* monoclinic Al3PAsSb in Cm, no. 8: r²SCAN effective mass of electrons 0.33 m_0
* monoclinic C13H16FNO in P21, no. 4: r²SCAN+rVV10 effective mass of electrons 6.50 m_0
* monoclinic SrMnSn2Br8 in P2/m, no. 10: r²SCAN+U+rVV10 effective mass of electrons 0.90 m_0
* trigonal Rb2Ge4O7 in P-3m1, no. 164: r²SCAN effective mass of electrons 0.84 m_0
* monoclinic Hg2OsCl8 in C2/m, no. 12: r²SCAN+rVV10 effective mass of electrons 47.00 m_0
* tetragonal lanthanum fluoride selenide: r²SCAN effective mass of electrons 0.47 m_0
* orthorhombic Ga4AlAs5 in Imm2, no. 44: r²SCAN effective mass of electrons 0.07 m_0
* La2ScInO6 in P21/c: PBEsol effective mass of electrons 0.60 m_0
* orthorhombic Zn2Cd2SSeTe2 in Amm2, no. 38, -2.4% biaxial strain in the (001) plane, other dimensions held: PBEsol effective mass of electrons 0.08 m_0
* CeCd2MnO6 in P21/c: r²SCAN+U effective mass of electrons 12.00 m_0
* monoclinic As2SeOBr2 in Pm, no. 6: r²SCAN+D3(BJ) effective mass of electrons 0.48 m_0
* triclinic NaCoCl4 in P-1, no. 2: r²SCAN+U effective mass of electrons 14.00 m_0
* monoclinic Cs2Li2HfS4 in C2/m, no. 12: r²SCAN effective mass of electrons 0.59 m_0
* monoclinic Bi2NiSnO6 in P21/c, no. 14: r²SCAN+U effective mass of electrons 1.70 m_0
* KLaSn2O6 in P4/mmm: SCAN effective mass of electrons 0.23 m_0
* monoclinic SbSeS in Cm, no. 8: rVV10 effective mass of electrons 0.29 m_0